Calculated properties

formula & space group & method & result \\
\hline
Ba2Pd4AuSn3 & P-4m2 & r²SCAN & unit cell volume (10 atoms) 241.3 Å³; volume per atom 24.13 Å³ \\
CdGa$_2$Bi$_2$Se & P6$_3$mc & r2SCAN+rVV10 & unit-cell volume 365.8 Å³; number of formula units Z 2 \\
skutterudite CoAs3 & Im-3 & GGA-PBE & cell volume (32 atoms) 564.5 Å³ \\
Cs$_2$HgF$_4$ & I4/mmm & r2SCAN+rVV10 & unit cell volume (Z = 2) 304.8 Å³; volume per atom 21.77 Å³ \\